Calculated properties

FeVO4 in P-1; HSE06 hybrid DFT; computed bandgap energy 3.46 eV; vs observed: FeVO4 (phase I, P-1): band gap 2.1 eV
KSrTiBr6 in Cc, No. 9; HSE06 hybrid DFT; computed bandgap energy 2.64 eV